According to PET-OMat-S (machine-learned potential), monoclinic HgAl2PbBr4 (C2/m) has a unit-cell volume (16 atoms) of 551.4 Å³.

At the HSE06+D3(BJ) level, VSnS3Se (P3m1) shows a unit-cell volume (12 atoms) of 233.7 Å³ and a volume per atom of 19.47 Å³.

According to r²SCAN+rVV10, orthorhombic Rh2Sb (Pnma) has a unit cell volume of 191.2 Å³ and a number of atoms in the cell of 12.

According to r²SCAN, K2AcYSe4 (P2/m) has a unit cell volume (8 atoms) of 255.4 Å³ and a volume per atom of 31.93 Å³.

According to PBE, orthorhombic GaAlNP (Pmc2_1) has a unit cell volume (8 atoms) of 123.3 Å³.

At the PBE level, tetragonal Bi2TiAlO6 (P4/mmm) shows a unit cell volume of 117.9 Å³ and a number of formula units Z of 1.

According to HSE06, trigonal Cd6S5Se (P31m) has a unit cell volume (Z = 1) of 312.6 Å³.

At the PBE level, cubic molybdenum (Mo) (Im-3m) shows a unit cell volume (2 atoms) of 31.54 Å³ and a volume per atom of 15.77 Å³.

According to r²SCAN, cubic LiTlC (F-43m) has a unit cell volume of 171.2 Å³, a number of atoms in the cell of 12 and a volume per atom of 14.27 Å³.

According to r²SCAN, tetragonal Sc5PdIn4 (P4/mmm) has a conventional cell volume (Z = 1) of 215.2 Å³.

At the HSE06 level, triclinic Fe2AsPTe2 (P-1) shows a volume of the conventional unit cell (12 atoms) of 203.3 Å³.

At the r²SCAN level, Ti4NbIr (C2/m) shows a conventional cell volume of 195.7 Å³ and a number of atoms in the cell of 12.

According to PBE, V4SiSb2 (I4/mcm) has a cell volume (28 atoms) of 456.7 Å³.

According to r²SCAN, Cu3OF5 (P-1) has a cell volume V of 199.1 Å³ and a number of formula units Z of 2.

According to optPBE-vdW, trigonal boron monoselenide (BSe) (P-3m1) has a unit cell volume (4 atoms) of 68.58 Å³.

According to r²SCAN, rhombohedral SrNi2Zn (R-3m) has a volume of the unit cell (hexagonal axes) of 231.1 Å³, a number of formula units Z of 3 and a volume per atom of 19.26 Å³.

According to PBEsol, monoclinic ordered Na0.75Li0.25H2N (C2) has a volume of the conventional unit cell of 338.8 Å³, a number of atoms in the cell of 32 and a volume per atom of 10.59 Å³.

According to r²SCAN, Ge4Te3S (R3m) has a conventional cell volume (hexagonal axes) of 631.7 Å³ and a number of atoms in the cell of 24.

According to PBEsol, chalcopyrite zinc germanium phosphide (I-42d) has a unit cell volume (Z = 4) of 315.1 Å³.

At the r²SCAN level, rhombohedral La2PdAl (R3m) shows a volume of the conventional unit cell (hexagonal axes, Z = 3) of 304.2 Å³.

According to PBEsol, trigonal TaV2W3C3 (P3m1) has a unit-cell volume (Z = 1) of 107.7 Å³.

According to r²SCAN+U, cubic Sr2FeAlO6 (Fm-3m) has a cell volume (40 atoms) of 432.4 Å³ and a volume per atom of 10.81 Å³.

According to PET-OMat-S (machine-learned potential), AgGa (R-3m) has a cell volume (hexagonal axes, Z = 3) of 106.7 Å³.

According to PBEsol, cubic barium titanate (Pm-3m) has a unit-cell volume (Z = 1) of 63.20 Å³.